Simulation summary

Within r2SCAN meta-GGA, Ti2Ge3 (space group Cmce, orthorhombic) is found to have a volume of the unit cell of 670.8 Å³ and a number of formula units Z of 8.
Within DFT (PBEsol), lonsdaleite-type tin is found to have a unit cell volume (4 atoms) of 138.8 Å³.
Within HSE06 hybrid DFT, Au4Ca4BiSb3 (space group P-43m) is found to have a conventional cell volume (12 atoms) of 315.0 Å³.
Within r2SCAN meta-GGA, Ru4ZnSi3 (space group P-4m2, tetragonal) is found to have a unit cell volume of 100.2 Å³ and a number of formula units Z of 1.
Within optB86b-vdW, rock-salt strontium selenide (space group Fm-3m, cubic) is found to have a unit-cell volume (8 atoms) of 242.9 Å³.
WMoS4 (space group P-6m2, hexagonal) was studied in PBE+D3(BJ), where its volume of the unit cell equals 104.0 Å³ and its number of formula units Z equals 1.
Within DFT (PBE), Cs2PoO3 (space group P-3, trigonal) is found to have a volume of the unit cell (12 atoms) of 343.8 Å³.
Within r2SCAN+rVV10, Ge3AsP2 (space group C2/m, monoclinic) is found to have a unit-cell volume (Z = 4) of 532.1 Å³.
Within r2SCAN meta-GGA, Sc2Ir3Ge (space group R-3m) is found to have a unit cell volume (hexagonal axes) of 295.2 Å³ and a number of formula units Z of 3.
Within HSE06 hybrid DFT, LuTaO4 (lutetium tantalate) (space group P2/c, monoclinic) is found to have a conventional cell volume of 148.4 Å³ and a number of formula units Z of 2.
Bi25FeO39 (space group P1) was studied in r2SCAN+U, where its unit cell volume (Z = 1) equals 1075 Å³.
Within HSE06 hybrid DFT, Ta2Ni4Al3Ge3 (space group I4/mmm, tetragonal) is found to have a conventional cell volume (24 atoms) of 320.7 Å³.
CaNbO4 (space group P2_1/c, monoclinic) was studied in HSE06 hybrid DFT, where its conventional cell volume equals 294.7 Å³ and its number of atoms in the cell equals 24.
Au3GaBi2 (space group I4/mmm, tetragonal) was studied in optB88-vdW, where its unit cell volume (Z = 2) equals 301.9 Å³ and its volume per atom equals 25.16 Å³.
HoTe2 (space group Pnnm, orthorhombic) was studied in r2SCAN meta-GGA, where its unit cell volume (12 atoms) equals 418.1 Å³.
LaTa3O9 (space group P4/mmm, tetragonal) was studied in r2SCAN meta-GGA, where its volume of the conventional unit cell equals 184.2 Å³ and its number of formula units Z equals 1.